Calculated properties

* intermetallic AgIn4Ga5 [#5]: DFT (r2SCAN) volume 21.5 Å³/atom
* AgMnAsS3 [P4322]: DFT (r2SCAN) Neel temperature 105 K, mean field temperature 193 K, Curie Weiss temperature -247 K, magnon bandwidth 22 meV, fastest magnon speed 12 km/s, slowest magnon speed 1.5 km/s
* cubic perovskite SrTcO3: DFT (r2SCAN) elastic constant (C11) 359 GPa, elastic constant (C12) 107 GPa, elastic constant (C44) 79.7 GPa
* BaSbS2F [P-1]: r2SCAN+rVV10 shifted to the HSE06 gap refractive index at 589 nm (at 20° from c) 2.38, refractive index at 589 nm (at 3° from b) 2.47, refractive index at 589 nm (at 16° from a) 2.72